Calculated properties

Within r2SCAN+U, RbNaCu₂F₆ (Pmmm) is found to have a conventional cell volume of 130.3 Å³, a number of formula units Z of 1 and a volume per atom of 13.03 Å³.
LiGa₂Sn (Fm3̄m) was studied in rev-vdW-DF2, where its cell volume (Z = 4) equals 347.6 Å³ and its volume per atom equals 21.72 Å³.
Pu₂Si₃ (Cmcm) was studied in r2SCAN meta-GGA, where its unit cell volume equals 405.0 Å³ and its number of formula units Z equals 4.
GdAu₂Pb (Fm3̄m) was studied in HSE06 hybrid DFT, where its unit cell volume equals 365.1 Å³, its number of atoms in the cell equals 16 and its volume per atom equals 22.82 Å³.
Within MACE-MPA-0 (machine-learned potential), Ni₂PtMn (P4/mmm) is found to have a cell volume of 51.44 Å³, a number of atoms in the cell of 4 and a volume per atom of 12.86 Å³.
Within r2SCAN meta-GGA, CoIr2S4 (Fd-3m) is found to have a unit cell volume of 966.0 Å³ and a number of atoms in the cell of 56.
Within DFT (PBEsol), ZrMo (Pm3̄m) is found to have a cell volume V of 35.91 Å³, a number of formula units Z of 1 and a volume per atom of 17.96 Å³.
Within r2SCAN meta-GGA, Mg₄Pd₃Cu (R3̄m) is found to have a conventional cell volume (hexagonal axes, 24 atoms) of 374.9 Å³ and a volume per atom of 15.62 Å³.
Na₈Mo₂N₄SO₃ (P1) was studied in r2SCAN meta-GGA, where its unit cell volume equals 288.9 Å³ and its number of formula units Z equals 1.
silver thioarsenate (Ag₃AsS₄) (Pmn2₁) was studied in PET-OMAD-S (machine-learned potential), where its conventional cell volume (Z = 2) equals 348.1 Å³.
Within DFT (PBE), Ta₂NbGe₆ (C222) is found to have a volume of the conventional unit cell (Z = 2) of 294.9 Å³ and a volume per atom of 16.39 Å³.
Within r2SCAN meta-GGA, NaLaMgTeO₆ (P2₁/m) is found to have a cell volume of 242.6 Å³, a number of formula units Z of 2 and a volume per atom of 12.13 Å³.
Within HSE03, Sc₃AlN₄ (Cmmm) is found to have a volume of the unit cell of 170.3 Å³ and a number of atoms in the cell of 16.
InGaSb₂ (P3m1) was studied in PET-MAD-S 1.6 (machine-learned potential), where its volume of the conventional unit cell equals 128.0 Å³ and its number of atoms in the cell equals 4.
Within SevenNet-0 (machine-learned potential), TiCoNiSi₂ (I4̄m2) is found to have a unit cell volume (Z = 2) of 128.9 Å³.
Within r2SCAN meta-GGA, Au₂ZnSnSeTe₃ (Cm) is found to have a unit cell volume of 482.4 Å³, a number of formula units Z of 2 and a volume per atom of 30.15 Å³.